{"compound": "Al4 Co1 Hf1", "space_group": "Pmma, no. 51", "method": "r²SCAN", "energy above the convex hull [meV atom⁻¹]": 124, "atomization energy per atom [eV/atom]": 4.59, "D(EF) [per eV per atom]": 0.57, "band-structure Sommerfeld coefficient γ_band [mJ/(mol K²)]": 8.04, "theoretical density [g/cm3]": 6.17, "SOC-corrected formation energy [eV/atom]": -0.349}
{"compound": "Fe2 Si1", "space_group": "P4/mmm, no. 123", "method": "r²SCAN", "energy above the convex hull [meV atom⁻¹]": 83, "atomization energy per atom [eV/atom]": 4.82, "D(EF) [per eV per atom]": 0.46, "band-structure Sommerfeld coefficient γ_band [mJ/(mol K²)]": 3.27, "theoretical density [g/cm3]": 7.26, "expt.": "Fe2 Si1 (phase not stated): density 7 g/cm³"}
{"compound": "Bi4 La1 Th3", "space_group": "Cmmm, no. 65", "method": "r²SCAN+rVV10", "energy above the convex hull [meV atom⁻¹]": 10, "atomization energy per atom [eV/atom]": 5.08, "D(EF) [per eV per atom]": 0.66, "band-structure Sommerfeld coefficient γ_band [mJ/(mol K²)]": 12.40, "theoretical density [g/cm3]": 10.13, "SOC-corrected formation energy [eV/atom]": -0.875}
{"compound": "Ca1 Pd1 Te1", "space_group": "P6_3mc, no. 186", "method": "r²SCAN", "energy above the convex hull [meV atom⁻¹]": 79, "atomization energy per atom [eV/atom]": 4.02, "D(EF) [per eV per atom]": 0.004, "band-structure Sommerfeld coefficient γ_band [mJ/(mol K²)]": 0.027, "theoretical density [g/cm3]": 6.30, "SOC-corrected formation energy [eV/atom]": -1.194}
{"compound": "Ni5 Pt4", "space_group": "I4/mmm, no. 139", "method": "r²SCAN", "energy above the convex hull [meV atom⁻¹]": 24, "atomization energy per atom [eV/atom]": 5.21, "D(EF) [per eV per atom]": 1.22, "band-structure Sommerfeld coefficient γ_band [mJ/(mol K²)]": 25.92, "theoretical density [g/cm3]": 15.41, "SOC-corrected formation energy [eV/atom]": -0.088}
{"compound": "Cu3 Ti1 Zn9", "space_group": "C2/m, no. 12", "method": "r²SCAN", "energy above the convex hull [meV atom⁻¹]": 33, "atomization energy per atom [eV/atom]": 2.40, "D(EF) [per eV per atom]": 0.35, "band-structure Sommerfeld coefficient γ_band [mJ/(mol K²)]": 10.7, "theoretical density [g/cm3]": 7.72}
{"compound": "Ge3 Li2 Lu3", "space_group": "Cmcm, no. 63", "method": "r²SCAN", "energy above the convex hull [meV atom⁻¹]": 90, "atomization energy per atom [eV/atom]": 4.18, "D(EF) [per eV per atom]": 0.24, "band-structure Sommerfeld coefficient γ_band [mJ/(mol K²)]": 4.56, "theoretical density [g/cm3]": 8.01}
{"compound": "YRh2Bi2", "space_group": "Pmmn", "method": "r²SCAN", "energy above the convex hull [meV atom⁻¹]": 66, "atomization energy per atom [eV/atom]": 4.44, "D(EF) [per eV per atom]": 0.53, "band-structure Sommerfeld coefficient γ_band [mJ/(mol K²)]": 6.30, "theoretical density [g/cm3]": 10.54, "SOC-corrected formation energy [eV/atom]": -0.469}
{"compound": "Co1 Te2 Ti1", "space_group": "Cmce, no. 64", "method": "r²SCAN+rVV10", "energy above the convex hull [meV atom⁻¹]": 72, "atomization energy per atom [eV/atom]": 4.28, "D(EF) [per eV per atom]": 0.21, "band-structure Sommerfeld coefficient γ_band [mJ/(mol K²)]": 1.96, "theoretical density [g/cm3]": 6.63, "SOC-corrected formation energy [eV/atom]": -0.545}
{"compound": "Co2 In1 La2", "space_group": "Pbam, no. 55", "method": "r²SCAN", "energy above the convex hull [meV atom⁻¹]": 103, "atomization energy per atom [eV/atom]": 4.14, "D(EF) [per eV per atom]": 0.69, "band-structure Sommerfeld coefficient γ_band [mJ/(mol K²)]": 8.15, "theoretical density [g/cm3]": 7.18}
{"compound": "Au2 Cu6 Zn3", "space_group": "P-1, no. 2", "method": "r²SCAN", "energy above the convex hull [meV atom⁻¹]": 92, "atomization energy per atom [eV/atom]": 3.17, "D(EF) [per eV per atom]": 0.34, "band-structure Sommerfeld coefficient γ_band [mJ/(mol K²)]": 8.8, "theoretical density [g/cm3]": 10.8, "SOC-corrected formation energy [eV/atom]": -0.030}
{"compound": "Al1 C2 Cr4 Si1", "space_group": "P-6m2, no. 187", "method": "r²SCAN", "energy above the convex hull [meV atom⁻¹]": 36, "atomization energy per atom [eV/atom]": 4.79, "D(EF) [per eV per atom]": 0.43, "band-structure Sommerfeld coefficient γ_band [mJ/(mol K²)]": 8.08, "theoretical density [g/cm3]": 5.43}
{"compound": "Ca1 Ni6 Sb4", "space_group": "P-6m2, no. 187", "method": "r²SCAN", "energy above the convex hull [meV atom⁻¹]": 92, "atomization energy per atom [eV/atom]": 3.90, "D(EF) [per eV per atom]": 0.46, "band-structure Sommerfeld coefficient γ_band [mJ/(mol K²)]": 11.9, "theoretical density [g/cm3]": 8.07, "SOC-corrected formation energy [eV/atom]": -0.248}
{"compound": "C4 Ir1 Zr6", "space_group": "Cmcm, no. 63", "method": "r²SCAN", "energy above the convex hull [meV atom⁻¹]": 13, "atomization energy per atom [eV/atom]": 7.47, "D(EF) [per eV per atom]": 0.25, "band-structure Sommerfeld coefficient γ_band [mJ/(mol K²)]": 6.5, "theoretical density [g/cm3]": 7.86, "SOC-corrected formation energy [eV/atom]": -0.951}
{"compound": "CaLaCuFeO6", "space_group": "Pc", "method": "r²SCAN+U", "energy above the convex hull [meV atom⁻¹]": 49, "D(EF) [per eV per atom]": 0.10, "band-structure Sommerfeld coefficient γ_band [mJ/(mol K²)]": 2.4, "theoretical density [g/cm3]": 5.86}
{"compound": "K6CdF12", "space_group": "R-3", "method": "r²SCAN", "energy above the convex hull [meV atom⁻¹]": 46, "atomization energy per atom [eV/atom]": 3.15, "D(EF) [per eV per atom]": 0.52, "band-structure Sommerfeld coefficient γ_band [mJ/(mol K²)]": 23.4, "theoretical density [g/cm3]": 2.61}
{"compound": "ordered Hf0.75Zr0.25Ru", "space_group": "Pmmm, no. 47", "method": "r²SCAN", "energy above the convex hull [meV atom⁻¹]": 2, "atomization energy per atom [eV/atom]": 7.07, "D(EF) [per eV per atom]": 0.18, "band-structure Sommerfeld coefficient γ_band [mJ/(mol K²)]": 0.86, "theoretical density [g/cm3]": 12.61, "SOC-corrected formation energy [eV/atom]": -0.832}
{"compound": "Ag1 La1 Rh1 Y1", "space_group": "F-43m, no. 216", "method": "r²SCAN", "energy above the convex hull [meV atom⁻¹]": 96, "atomization energy per atom [eV/atom]": 4.58, "D(EF) [per eV per atom]": 0.68, "band-structure Sommerfeld coefficient γ_band [mJ/(mol K²)]": 6.44, "theoretical density [g/cm3]": 7.75}
{"compound": "RbAu5", "space_group": "P6/mmm", "method": "r²SCAN", "energy above the convex hull [meV atom⁻¹]": 0.0, "atomization energy per atom [eV/atom]": 3.19, "D(EF) [per eV per atom]": 0.22, "band-structure Sommerfeld coefficient γ_band [mJ/(mol K²)]": 3.12, "theoretical density [g/cm3]": 13.47, "SOC-corrected formation energy [eV/atom]": -0.209}
{"compound": "Al3 Au8 Ca3", "space_group": "C2/m, no. 12", "method": "r²SCAN", "energy above the convex hull [meV atom⁻¹]": 3, "atomization energy per atom [eV/atom]": 3.87, "D(EF) [per eV per atom]": 0.37, "band-structure Sommerfeld coefficient γ_band [mJ/(mol K²)]": 12.0, "theoretical density [g/cm3]": 10.48, "SOC-corrected formation energy [eV/atom]": -0.714}
{"compound": "Co2 H6 Hf1 Ta1", "space_group": "Amm2, no. 38", "method": "r²SCAN", "energy above the convex hull [meV atom⁻¹]": 14, "atomization energy per atom [eV/atom]": 4.01, "D(EF) [per eV per atom]": 0.23, "band-structure Sommerfeld coefficient γ_band [mJ/(mol K²)]": 5.5, "theoretical density [g/cm3]": 10.96, "SOC-corrected formation energy [eV/atom]": -0.234}
{"compound": "Cu1 Ga1 Ni1 Pt1", "space_group": "F-43m, no. 216", "method": "r²SCAN", "energy above the convex hull [meV atom⁻¹]": 36, "atomization energy per atom [eV/atom]": 4.62, "D(EF) [per eV per atom]": 0.52, "band-structure Sommerfeld coefficient γ_band [mJ/(mol K²)]": 4.92, "theoretical density [g/cm3]": 12.58, "SOC-corrected formation energy [eV/atom]": -0.344}
{"compound": "As1 Rh1 Zr2", "space_group": "P2_1/m, no. 11", "method": "r²SCAN", "energy above the convex hull [meV atom⁻¹]": 65, "atomization energy per atom [eV/atom]": 5.96, "D(EF) [per eV per atom]": 0.71, "band-structure Sommerfeld coefficient γ_band [mJ/(mol K²)]": 6.68, "theoretical density [g/cm3]": 7.93}
{"compound": "Ca4 Cu1 Ni1", "space_group": "C2/c, no. 15", "method": "r²SCAN", "energy above the convex hull [meV atom⁻¹]": 83, "atomization energy per atom [eV/atom]": 2.81, "D(EF) [per eV per atom]": 0.57, "band-structure Sommerfeld coefficient γ_band [mJ/(mol K²)]": 8.04, "theoretical density [g/cm3]": 2.77}